Simulation summary

Sr2MgS3 in P-3m1
functional: r2SCAN shifted to the HSE06 gap
refractive index in the long-wavelength limit: 2.15
high-frequency dielectric constant ε∞: 4.63
refractive index at a wavelength of 589 nm: 2.24
Δn(λ → ∞): 0.003
refractive-index anisotropy at 589 nm: 0.005
Abbe value: 19

GaGeNi6 in Fm-3m, cubic
functional: DFT-r2SCAN
bulk modulus B: 209 GPa